First-principles data

1. Cr2CuAs2 in Immm: r²SCAN+rVV10 cell volume V (160 atoms) 2459 Å³, volume per atom 15.37 Å³
2. MgZr3 in P63/mmc: EAM (force field) cell volume V 180.0 Å³, number of formula units Z 2, volume per atom 22.50 Å³
3. YSc3Al2N6 in Pm: PBEsol cell volume V 136.2 Å³, number of formula units Z 1
4. Ba2BiI in R-3m: r2SCAN cell volume V (hexagonal axes) 568.2 Å³, number of formula units Z 3
5. LaRh2PtB in P4/mmm: optB88-vdW cell volume V (5 atoms) 80.84 Å³
6. Ti4NbN5 in Fmmm: GFN1-xTB (tight binding) cell volume V (Z = 4) 341.5 Å³
7. fluorite-type PtSn2: BEEF-vdW cell volume V (Z = 4) 287.8 Å³
8. HfZrVSe6 in R3: rev-vdW-DF2 cell volume V (hexagonal axes) 625.1 Å³, number of atoms in the cell 27
9. RbLiNb2O6 in R3: WC cell volume V (hexagonal axes) 485.1 Å³, number of formula units Z 3
10. Ca2AuCu in P4/mmm: rev-vdW-DF2 cell volume V (Z = 1) 91.17 Å³
11. CaGaBr3 in R-3c: r2SCAN cell volume V (hexagonal axes) 991.8 Å³, number of formula units Z 6
12. NaBiTi2O6 (sodium bismuth titanate) in R3: HSE06 cell volume V (hexagonal axes) 351.4 Å³, number of atoms in the cell 30
13. Pb4SBr6 in Imm2: r²SCAN+rVV10 cell volume V (22 atoms) 670.8 Å³
14. NbSnS2Se2 in P-3m1: rVV10 cell volume V (Z = 1) 138.5 Å³
15. ScF3 in Fd-3m: r2SCAN cell volume V (64 atoms) 1286 Å³, volume per atom 20.09 Å³
16. CsZnSb in P-6m2: r2SCAN cell volume V 109.6 Å³, number of atoms in the cell 3
17. Zn2OS in Cm: r²SCAN+D3(BJ)-ATM cell volume V 241.2 Å³, number of atoms in the cell 16
18. VCrFe4Pt18 in I4/mmm: r2SCAN (remark: not the ground state) cell volume V 707.0 Å³, number of atoms in the cell 48
19. AcNbO3 in Pm-3m: r2SCAN cell volume V (5 atoms) 69.45 Å³
20. Rb2CaPbF6 in Fm-3m: r2SCAN cell volume V (Z = 4) 790.0 Å³
21. TaNb2O6 in P21/c: r2SCAN cell volume V (Z = 4) 424.8 Å³
22. NaBeN in Pnma: r²SCAN+rVV10 cell volume V 140.2 Å³, number of atoms in the cell 12
23. Y2S3 (yttrium sulfide) in Fddd: r2SCAN cell volume V 2082 Å³, number of formula units Z 16
24. ThRhP in P63/mmc: r2SCAN cell volume V 118.2 Å³, number of formula units Z 2
25. CuScTiS4 in Imma: r2SCAN cell volume V (28 atoms) 528.6 Å³
26. LaScCo2GeSi in Imm2: MACE-MPA-0 (machine-learned potential) (remark: doubtful: it relaxed to a cell whose proportions differ from the given one's by over 8%) cell volume V (24 atoms) 439.5 Å³
27. Pd3In4 in C2/m: PBEsol cell volume V 289.2 Å³, number of formula units Z 2
28. cubic boron arsenide in F-43m: CHGNet 0.3.0 (machine-learned potential) cell volume V (Z = 4) 113.8 Å³
29. CdGa2S4 in I-4: PET-MAD-S 1.6 (machine-learned potential) cell volume V 319.6 Å³, number of atoms in the cell 14
30. cubic cesium germanium chloride: optB88-vdW cell volume V 149.3 Å³, number of formula units Z 1
31. B20 iron monosilicide: SevenNet-l3i5 (machine-learned potential) cell volume V 88.11 Å³, number of atoms in the cell 8, volume per atom 11.01 Å³
32. Ca2SbCl in P3m1: PET-OMAD-S (machine-learned potential) cell volume V 131.2 Å³, number of formula units Z 1